Calculated properties

formula; symmetry; system; theory; remark; final-state energy for H2 dissociation onto adjacent sites (r2SCAN) [eV]
orthorhombic copper germanium selenide; -; (010) face; r²SCAN; on (010), next to Se; 0.88
ZnAl2GeN4; Pmn21; (010) face; r²SCAN; on (010), next to N and Zn; -1.43